compound & space group & method & max. polar LO freq. [cm^-1] \\
\hline
Y2Si2O7 & P21/m & r2SCAN & 1106 \\
triclinic C$_2$H$_8$NNaO$_6$P$_2$ & #2 & r2SCAN and r2SCAN+rVV10 & 3273 \\